Task: estimate the hybrid DFT (HSE06) result for silicon at the gallium position in Ga2P4Sr3 (#15).
Answer: charge-state transition level (+/0) referenced to the VBM 1.60 eV, charge-state transition level (+/0) under the CBM 0.17 eV, charge-state transition level (0/−) referenced to the VBM 1.63 eV and charge-state transition level (0/−) under the CBM 0.15 eV

Q: What does r²SCAN with HSE06 band edges give for a vanadium-site vacancy in tetragonal scheelite bismuth orthovanadate?
A: The charge-state transition level (−/5−) referenced to the VBM is 1.48 eV and the charge-state transition level (−/5−) under the CBM is 1.81 eV.

Q: What does DFT (r2SCAN) give for a vacancy–hafnium defect pair (V_N–Hf_Al) in aluminium nitride?
A: The charge-state transition level (3+/2+) referenced to the VBM is -0.04 eV, the charge-state transition level (2+/+) referenced to the VBM is 2.24 eV, the charge-state transition level (+/0) referenced to the VBM is 2.74 eV, the charge-state transition level (0/−) referenced to the VBM is 3.75 eV and the charge-state transition level (−/2−) referenced to the VBM is 4.36 eV.

Task: estimate the hybrid DFT (HSE06) result for N on S's site in SrSnS3 (Pnma) (site 4c at 0.47 0.25 0.1).
Answer: charge-state transition level (+/−) referenced to the VBM 0.76 eV and charge-state transition level (+/−) under the CBM 0.85 eV